DFT (r2SCAN) predicts that I6K5O18Tl (P3, no. 143) has a net moment per formula unit of 0.00 μB. DFT (PBEsol) gives Cu6Fe2NiSc3 (R-3m, no. 166) (remark: another spin order may be lower) a total spin moment of 3.85 μB per formula unit. DFT (r2SCAN) predicts that RhZn4 (I4/m) has a magnetic moment per formula unit of 0.00 μB. DFT (r2SCAN) predicts that hexagonal yttrium oxide sulfide has a magnetic moment per formula unit of 0.00 μB. SOGGA gives MoWO4 (P4/mmm) (remark: doubtful: a missing or small moment may come from starting with too little spin, or none; another spin order may be lower) a total magnetic moment of 2.01 μB per formula unit. r2SCAN+rVV10 gives CuOSeY (P4/nmm, no. 129) a magnetic moment per formula unit of 0.00 μB. DFT (r2SCAN) predicts that FeMnPd2 (Cmmm, no. 65) has a net moment of 0.00 μB/formula unit. DFT (r2SCAN) predicts that CCu8 (Fm-3m, no. 225) has a total spin moment per formula unit of 0.00 μB. SOGGA gives F6NaNiTl2 (I4/mmm, no. 139) (remark: another spin order may be lower) a net magnetic moment per formula unit of 1.00 μB. DFT (r2SCAN) gives BeNiTh (Pnma, no. 62) a net moment per formula unit of 0.00 μB. DFT (r2SCAN) gives MoTaTi (C2/m, no. 12) a net moment per formula unit of 0.00 μB. DFT (PBEsol) gives Ti2IrO5 (C2/m) a total spin moment of 0.25 μB per formula unit. DFT (r2SCAN) predicts that GaGdO6W (P21, no. 4) has a total spin moment per formula unit of 0.00 μB. DFT (r2SCAN) predicts that LuOCl (P4/nmm) has a net moment per formula unit of 0.00 μB. HSEsol gives KS2Tl (I4/mcm, no. 140) a total magnetic moment of 0.00 μB per formula unit. DFT (r2SCAN) predicts that FeAgAl2 (P4/mmm) has a magnetic moment per formula unit of 0.00 μB.